formula; symmetry; functional; result; experimental value
Bi2CI2; P-3m1; r2SCAN+rVV10; "mass per unit volume 7.96 g/cm3; energy above the convex hull of competing phases 728 meV/atom; E_coh 2.69 eV/atom; density of states at the Fermi level 0.04 per eV per atom"; -
LaCuS₂; P2₁/c; r2SCAN meta-GGA; "mass per unit volume 5.33 g/cm3; E_coh 5.13 eV/atom"; density = 5.29 g/cm³ (monoclinic, single crystal, directly measured density)
AlBS₃; Cc; r2SCAN meta-GGA; "mass per unit volume 2.46 g/cm3; energy above the convex hull of competing phases 78 meV/atom; E_coh 4.52 eV/atom"; -
PdTaNbS₆; Cm; rev-vdW-DF2; "mass per unit volume 5.73 g/cm3; energy above the convex hull of competing phases 28 meV/atom; density of states at the Fermi level 0.06 per eV per atom"; -
CaB₂O₄; Pbcn; r2SCAN meta-GGA; "mass per unit volume 2.71 g/cm3; energy above the convex hull of competing phases 22 meV/atom; E_coh 6.60 eV/atom"; density = 2.702 g/cm³ (I)
KCu₂Te₂; I4/mmm; r2SCAN+rVV10; "mass per unit volume 5.58 g/cm3; energy above the convex hull of competing phases -11 meV/atom; E_coh 3.33 eV/atom; density of states at the Fermi level 0.33 per eV per atom"; -
BaAgH; Cmcm; r2SCAN+rVV10; "mass per unit volume 5.68 g/cm3; energy above the convex hull of competing phases 84 meV/atom; E_coh 2.95 eV/atom; density of states at the Fermi level 0.26 per eV per atom"; -
MnBrCl; Pmn21; r2SCAN+U+rVV10; mass per unit volume 3.88 g/cm3; -